Computed values

## tetragonal calcium ruthenium rhodium silicide (Ca2RuRh3Si4) [P-4m2, no. 115]
r²SCAN results
unit cell volume (Z = 1): 166.9 Å³

## orthorhombic Ru3PtNi2 intermetallic [Pmma, no. 51]
PBEsol results
unit cell volume: 152.8 Å³
number of formula units Z: 2

## tetragonal Mg3Y4Ga intermetallic [P4/mmm, no. 123]
r2SCAN-L results
unit cell volume: 206.5 Å³
number of formula units Z: 1

## monoclinic NiBi2 intermetallic [C2/m, no. 12]
r²SCAN results
unit cell volume (Z = 4): 289.4 Å³
volume per atom: 24.12 Å³

## VMoO5 [P4/n]
HSE06+D3 results
unit cell volume: 182.3 Å³
number of atoms in the cell: 14

## cubic TiPdAuIn intermetallic [F-43m, no. 216]
r2SCAN+D3(BJ)-ATM+SOC results
unit cell volume (Z = 4): 271.4 Å³

## hexagonal Ag3Al5 intermetallic [P-6m2, no. 187]
HSE06 results
unit cell volume: 133.7 Å³
number of formula units Z: 1
volume per atom: 16.71 Å³

## RhNi6Cu5 [Immm]
PBEsol results
unit cell volume: 264.6 Å³
number of formula units Z: 2

## monoclinic Rb3NiO2(O2)2 [C2/c, no. 15]
r2SCAN+U results
unit cell volume: 814.4 Å³
number of atoms in the cell: 40
volume per atom: 20.36 Å³

## MgZn3S2Se2 [Pm]
SevenNet-0 (machine-learned potential) results
unit cell volume: 181.4 Å³
number of formula units Z: 1

## tetragonal calcium scandium rhodium arsenide (Ca2ScRh4As3) [P-4m2, no. 115]
r²SCAN results
unit cell volume: 180.9 Å³
number of atoms in the cell: 10

## triclinic potassium gallium sulfide (K7Ga9S16) [P1, no. 1]
r2SCAN+rVV10 results
unit cell volume (Z = 1): 777.6 Å³